Calculated properties

formula	symmetry	method	remark	magnetic moment per formula unit [μB]
Mn4Nb2GeSi	No. 123	PBEsol	another spin order may be lower	1.23
intermetallic TiIn	No. 221	r²SCAN	doubtful; another spin order may be lower	0.99
GaAl4As5 (gallium aluminum arsenide)	No. 156	HSE06	-	0.00
C10H8ClMnN3O2	P-1	r²SCAN+rVV10	-	0.00
FeCr8Mo7F48 (iron chromium molybdenum fluoride)	No. 148	r²SCAN	the magnetic order is undecided	1.89
DyThN2 (dysprosium thorium nitride)	No. 166	r²SCAN	4f moments left out	0.00
Lu2Ir3Si5 (lutetium iridium silicide)	No. 72	r²SCAN	-	0.00
intermetallic NiPt3	No. 166	MGGAC	doubtful	1.67
MoMn2CaBa4O12	No. 160	r²SCAN+U	-	0.00
K4NiO4	C2/m	PBEsol	another spin order may be lower	2.00
Fe2Pd5Ni2Si (iron palladium nickel silicide)	No. 123	r²SCAN	another spin order may be lower	8.92
Mg2SbN3	No. 8	r²SCAN	-	0.00
CrTiNbN3 (chromium titanium niobium nitride)	No. 164	rSCAN	another spin order may be lower	2.32
MnN2Se2	No. 164	rev-vdW-DF2	another spin order may be lower	2.65
Ag2BeHfTe4 (silver beryllium hafnium telluride)	No. 111	HSE06	-	0.00
NO2	No. 4	r²SCAN+rVV10	-	0.00
Ba3PdSb2 (barium palladium antimonide)	No. 62	r²SCAN+rVV10	-	0.00
TaNbO5 (tantalum niobium oxide)	No. 62	r²SCANh	-	0.00
Cu2GaS3 (copper gallium sulfide)	No. 9	r²SCAN	-	0.00
GdCuGa2	Cmmm	PBE	another spin order may be lower	7.16
PrNdSb4 (praseodymium neodymium antimonide)	No. 12	LDA	4f moments left out	0.00
Li5Ga6	Cmmm	r²SCAN	-	0.00
Fe2B (iron boride)	No. 140	HSE06	-	4.93
1T-Gd2CCl2	-	HISS	other calculations of this phase find no net moment	14.0
Heusler Co2TiSn	Fm-3m	revPBE+D3	-	2.0
LuHO	No. 14	r²SCAN	-	0.00
MoMn3AlAs4 (molybdenum manganese aluminum arsenide)	No. 83	r²SCAN+rVV10	-	0.00
La6RhSn2	P-62m	r²SCAN	-	0.00
intermetallic LaFeAl9	No. 194	r²SCAN	-	0.00
intermetallic HfMoMn	No. 74	r²SCAN	-	0.00
intermetallic Ti5Ni6Al	No. 71	r²SCAN	-	0.00
CoF3	R-3c	PBE	doubtful; other calculations of this phase find no net moment	2.14